Computed values

crystal; symmetry; system; functional; remark; enthalpy of formation [eV per atom]; measured
ordered CaHf0.5Zr0.5P2; P2/m, #10; -; MS-PBEl; -; -1.29; -
Fr2ZrSe3; Cmcm; -; r²SCAN+rVV10; -; -1.60; -
Ga2Pt2La; I4/mmm, #139; -; r²SCAN; -; -1.04; -
NiZr3; Pm-3n, #223; -; MACE-MPA-0 (machine-learned potential); -; -0.05; -
Sn2CdCu5Te4Se4; P-42m, #111; -; GGA-PBEsol; -; -0.19; -
ordered CrSI0.5Cl0.5; Pmm2, #25; -; r²SCAN+rVV10; -; -1.07; -
ordered HgSe0.75S0.25; P-43m, #215; -; r²SCAN+rVV10; -; -0.22; -
Zn2Zr; P63/mmc, #194; -; r²SCAN; -; -0.27; Zn2Zr (Fd-3m): formation enthalpy = -148 kJ/mol, or -0.512 eV/atom (298 K)
Sn3La9N2; P-3m1, #164; -; r²SCAN; -; -0.93; -
TiNaRb3O4; P21/c, #14; -; r²SCAN; -; -2.26; -
MoTiW2Te8; Pmm2, #25; -; LDA; doubtful: it includes the strain energy of another functional's geometry; -0.17; -
Sr3Ge5; Fdd2, #43; -; r²SCAN; -; -0.58; -
SrMg14NiO16; Pmmm; -; r²SCAN+U; -; -2.84; -
Zn2Ir2CaB; P4/mmm, #123; -; r²SCAN; -; -0.52; -
AlGaP (Al fraction 0.246); F-43m, #216; statistically disordered mixed crystal; r²SCAN; -; -0.58; -
Sc2Ru2Si2C; C2/m; -; r²SCAN; -; -0.76; -
ordered Zr0.5Ti1.5Ge; I4mm, #107; -; vdW-DF3-opt2; -; -0.68; -
Hf2Sn3S10; C2/m; -; PET-MAD-S 1.6 (machine-learned potential); doubtful: it includes the strain energy of another functional's geometry; -1.01; -
GdSnTe; P4/nmm; -; r²SCAN; -; -1.10; -
KSrRu2O8; C2/m; -; r²SCAN; -; -1.45; -
PtMnSe4; C2/m, #12; isolated sheet, 1L; r²SCAN+rVV10; not the ground state; -0.46; -
GaInSeS2; Cmc21, #36; -; HSE; -; -0.72; -
BiSiTe3; P-31m, #162; -; vdW-DF-cx; -; -0.15; -
TaTiO4; I41md, #109; -; optB86b-vdW; doubtful: it includes the strain energy of another functional's geometry; -3.08; -